DFT results

| formula | symmetry | theory | remark | result |
|---|---|---|---|---|
| Fr3TcO3 | P2_1/m, no. 11 | r²SCAN+rVV10 shifted to the HSE06 gap | - | calculated onset energy in excess of the band gap E_g 0.37 eV; photon energy hν at the 10 per micron onset of direct absorption 3.21 eV; direct contribution to the absorption coefficient at 589 nm 0.00 per μm; ideal solar cell efficiency for a 0.5 μm thick absorber with direct absorption only 9.5 % |
| CsIrF6 | R-3, no. 148 | r²SCAN shifted to the HSE06 gap | - | calculated onset energy in excess of the band gap E_g 0.01 eV; photon energy hν at the 10 per micron onset of direct absorption 3.18 eV; direct contribution to the absorption coefficient at 589 nm 0.10 per μm; ideal solar cell efficiency for a 0.5 μm thick absorber with direct absorption only 3.9 % |
| SrBi15Ti12O48 | P1, no. 1 | r²SCAN shifted to the HSE06 gap | - | calculated onset energy in excess of the band gap E_g 0.12 eV; photon energy hν at the 10 per micron onset of direct absorption 4.12 eV; direct contribution to the absorption coefficient at 589 nm 4.8 per μm; ideal solar cell efficiency for a 0.5 μm thick absorber with direct absorption only 18.8 % |
| TlIO2Cl2 | Cmcm, no. 63 | r²SCAN+rVV10 shifted to the HSE06 gap | - | calculated onset energy in excess of the band gap E_g 0.65 eV; photon energy hν at the 10 per micron onset of direct absorption 2.92 eV; direct contribution to the absorption coefficient at 589 nm 0.00 per μm; ideal solar cell efficiency for a 0.5 μm thick absorber with direct absorption only 7.0 % |
| Na3NdEr2Te6 | C2/m, no. 12 | r²SCAN+rVV10 shifted to the HSE06 gap | 4f levels left out | calculated onset energy in excess of the band gap E_g 1.05 eV; photon energy hν at the 10 per micron onset of direct absorption 2.91 eV; direct contribution to the absorption coefficient at 589 nm 0.00 per μm; ideal solar cell efficiency for a 0.5 μm thick absorber with direct absorption only 4.6 % |
| Al2Te3 | Cc | r²SCAN+rVV10 shifted to the HSE06 gap | - | calculated onset energy in excess of the band gap E_g 0.26 eV; photon energy hν at the 10 per micron onset of direct absorption 3.15 eV; direct contribution to the absorption coefficient at 589 nm 0.00 per μm; ideal solar cell efficiency for a 0.5 μm thick absorber with direct absorption only 14.1 % |
| Ag3BrCl4 | Cc, no. 9 | r²SCAN+rVV10 shifted to the HSE06 gap | - | calculated onset energy in excess of the band gap E_g 0.01 eV; photon energy hν at the 10 per micron onset of direct absorption 0.53 eV; direct contribution to the absorption coefficient at 589 nm 27 per μm; ideal solar cell efficiency for a 0.5 μm thick absorber with direct absorption only 14.2 % |
| Tl2BiP2S7 | C2/c | r²SCAN shifted to the HSE06 gap + SOC | - | calculated onset energy in excess of the band gap E_g 0.08 eV; photon energy hν at the 10 per micron onset of direct absorption 2.62 eV; direct contribution to the absorption coefficient at 589 nm 0.00 per μm; ideal solar cell efficiency for a 0.5 μm thick absorber with direct absorption only 14.7 % |
| KTl2TaSe4 | I-42m, no. 121 | r²SCAN shifted to the HSE06 gap + SOC | - | calculated onset energy in excess of the band gap E_g 0.22 eV; photon energy hν at the 10 per micron onset of direct absorption 3.07 eV; direct contribution to the absorption coefficient at 589 nm 0.00 per μm; ideal solar cell efficiency for a 0.5 μm thick absorber with direct absorption only 7.1 % |
| Rb3TlV2Cl9 | C2/m, no. 12 | r²SCAN+U+rVV10 shifted to the HSE06 gap | - | calculated onset energy in excess of the band gap E_g 0.02 eV; photon energy hν at the 10 per micron onset of direct absorption 0.61 eV; direct contribution to the absorption coefficient at 589 nm 0.16 per μm |
| KCdPuTe3 | Cmcm, no. 63 | r²SCAN+rVV10 shifted to the HSE06 gap | - | calculated onset energy in excess of the band gap E_g 0.47 eV; photon energy hν at the 10 per micron onset of direct absorption 2.37 eV; direct contribution to the absorption coefficient at 589 nm 0.63 per μm; ideal solar cell efficiency for a 0.5 μm thick absorber with direct absorption only 15.2 % |
| Fr2Ga2As2O | C2/m | r²SCAN+rVV10 shifted to the HSE06 gap | - | calculated onset energy in excess of the band gap E_g 0.33 eV; photon energy hν at the 10 per micron onset of direct absorption 2.75 eV; direct contribution to the absorption coefficient at 589 nm 3.9 per μm; ideal solar cell efficiency for a 0.5 μm thick absorber with direct absorption only 21.7 % |
| RbTlSnCl4 | I4mm, no. 107 | r²SCAN+rVV10 shifted to the HSE06 gap | - | calculated onset energy in excess of the band gap E_g 0.00 eV; direct contribution to the absorption coefficient at 589 nm 10 per μm; ideal solar cell efficiency for a 0.5 μm thick absorber with direct absorption only 22.9 % |
| YCu2O4 | C2/c | r²SCAN shifted to the HSE06 gap | - | calculated onset energy in excess of the band gap E_g 0.05 eV; photon energy hν at the 10 per micron onset of direct absorption 1.92 eV; direct contribution to the absorption coefficient at 589 nm 16 per μm; ideal solar cell efficiency for a 0.5 μm thick absorber with direct absorption only 21.1 % |
| Ba2LaAlSe5 | Cmc2_1, no. 36 | r²SCAN+rVV10 shifted to the HSE06 gap | - | calculated onset energy in excess of the band gap E_g 0.26 eV; photon energy hν at the 10 per micron onset of direct absorption 3.81 eV; direct contribution to the absorption coefficient at 589 nm 0.00 per μm; ideal solar cell efficiency for a 0.5 μm thick absorber with direct absorption only 9.3 % |
| Ba10LaBi9O30 | P-1, no. 2 | r²SCAN shifted to the HSE06 gap | - | calculated onset energy in excess of the band gap E_g 0.39 eV; photon energy hν at the 10 per micron onset of direct absorption 1.67 eV; direct contribution to the absorption coefficient at 589 nm 28 per μm; ideal solar cell efficiency for a 0.5 μm thick absorber with direct absorption only 21.4 % |
| LaCu3S3 | P-31m | r²SCAN shifted to the HSE06 gap | - | calculated onset energy in excess of the band gap E_g 0.51 eV; photon energy hν at the 10 per micron onset of direct absorption 2.64 eV; direct contribution to the absorption coefficient at 589 nm 0.00 per μm; ideal solar cell efficiency for a 0.5 μm thick absorber with direct absorption only 9.5 % |
| Rb2TiIBr5 | I4mm | r²SCAN+rVV10 shifted to the HSE06 gap | - | calculated onset energy in excess of the band gap E_g 0.04 eV; photon energy hν at the 10 per micron onset of direct absorption 2.50 eV; direct contribution to the absorption coefficient at 589 nm 0.00 per μm; ideal solar cell efficiency for a 0.5 μm thick absorber with direct absorption only 18.5 % |
| AgPdSbO4 | Imma, no. 74 | r²SCAN shifted to the HSE06 gap | - | calculated onset energy in excess of the band gap E_g 0.88 eV; photon energy hν at the 10 per micron onset of direct absorption 2.83 eV; direct contribution to the absorption coefficient at 589 nm 0.023 per μm; ideal solar cell efficiency for a 0.5 μm thick absorber with direct absorption only 9.1 % |
| Li3DyP2 | P-3m1, no. 164 | r²SCAN shifted to the HSE06 gap | 4f levels left out | calculated onset energy in excess of the band gap E_g 1.01 eV; photon energy hν at the 10 per micron onset of direct absorption 1.98 eV; direct contribution to the absorption coefficient at 589 nm 16 per μm; ideal solar cell efficiency for a 0.5 μm thick absorber with direct absorption only 8.4 % |
| Na2BiSbS4 | P2/m, no. 10 | r²SCAN shifted to the HSE06 gap + SOC | - | calculated onset energy in excess of the band gap E_g 0.36 eV; photon energy hν at the 10 per micron onset of direct absorption 2.14 eV; direct contribution to the absorption coefficient at 589 nm 8.3 per μm; ideal solar cell efficiency for a 0.5 μm thick absorber with direct absorption only 21.6 % |
| PaS2I | Pmmn | r²SCAN+rVV10 shifted to the HSE06 gap | - | calculated onset energy in excess of the band gap E_g 0.26 eV; photon energy hν at the 10 per micron onset of direct absorption 2.28 eV; direct contribution to the absorption coefficient at 589 nm 5.7 per μm; ideal solar cell efficiency for a 0.5 μm thick absorber with direct absorption only 21.7 % |
| NaEu(CO3)2 | Pmc2_1, no. 26 | r²SCAN shifted to the HSE06 gap | - | calculated onset energy in excess of the band gap E_g 0.08 eV; photon energy hν at the 10 per micron onset of direct absorption 2.27 eV; direct contribution to the absorption coefficient at 589 nm 0.00 per μm; ideal solar cell efficiency for a 0.5 μm thick absorber with direct absorption only 16.5 % |
| Cs3PtO4 | I4/mmm, no. 139 | r²SCAN shifted to the HSE06 gap | - | calculated onset energy in excess of the band gap E_g 0.05 eV; photon energy hν at the 10 per micron onset of direct absorption 2.35 eV; direct contribution to the absorption coefficient at 589 nm 0.79 per μm; ideal solar cell efficiency for a 0.5 μm thick absorber with direct absorption only 17.1 % |